First-principles data

crystal; space group; system; method; remark; result; observed
henmilite (Ca₂Cu[B(OH)₄]₂(OH)₄); -; -; r²SCAN+U; -; "field gradient Vzz (Ca) -0.94 ×10²¹ V/m²; field gradient's asymmetry (Ca) 0.89; quadrupole coupling size (Ca) 0.928 MHz; highest NQR line (Ca) 0.182 MHz; field gradient Vzz (Cu) -7.02 ×10²¹ V/m²; field gradient's asymmetry (Cu) 0.12"; -
hafnium trialuminide on an aluminum arsenide (110) substrate; -; -; DFT-r2SCAN; -; interface energy 1.41 J/m²; -
intermetallic Pd₉InSn₂; P4/mmm; -; DFT-r2SCAN; -; density of states within about 0.4 eV of the Fermi level 0.599 states/eV per atom; -
potassium scandium oxide (KScO₂); R3̄m; hole-type charge carriers; r²SCAN+SOC; -; "highest power factor over relaxation time (300 K) 26 ×10¹⁰ W/(m K² s); highest power factor over relaxation time (600 K) 52 ×10¹⁰ W/(m K² s); highest power factor over relaxation time (900 K) 66 ×10¹⁰ W/(m K² s)"; -
monoclinic As₂Se₃; -; point defect S_Se (site 1 of 3), 1 of 24 replaced; rev-vdW-DF2; doubtful: it includes the strain energy of another functional's geometry; substitution energy -0.25 eV; -
strontium nickel copper antimonide (Sr₂NiCuSb₂); P6̄m2; biaxially strained by +2.4% in the (0001) plane, cell otherwise fixed; DFT-r2SCAN; -; lowest optical phonon at the zone centre (negative if imaginary) 58.34 cm⁻¹; -
P63/mmc NiAs(10-10) on P-3m1 Ba3MgNb2O9(11-20); -; -; r²SCAN+rVV10 with HSE06 band edges; this method failed a lab check: a barrier's change between two metals on one substrate; "electron barrier 0.48 eV; hole barrier 3.78 eV"; -
intermetallic Sr₂Ir₄ZnGa₃; P4̄m2; -; DFT-r2SCAN; -; "plasma frequency 3.26 eV; rms Fermi velocity 4.63 ×10⁵ m/s; resistivity times mean free path 23.8 ×10⁻¹⁶ Ω m²; lowest plasma frequency 2.18 eV; highest plasma frequency 3.69 eV; resistivity times mean free path along best axis 19.3 ×10⁻¹⁶ Ω m²"; -
intermetallic YGa₃Al₂; P3̄m1; -; MACE-MPA-0 (machine-learned potential); -; energy of formation -0.31 eV per atom; -
MgGeN₂; P4̄m2; -; r²SCAN+rVV10; -; "shear modulus 87 GPa; Young's modulus 224 GPa"; -
Cu3MgSi4O12; Pmna; -; r²SCAN+U; -; "density 3.77 g/cm³; energy above competing phases 54 meV/atom"; -
SiO₂; C2; -; DFT-HSE06; -; computed band gap 7.63 eV; SiO2 (phase not stated): band gap = 9.0 eV (indirect)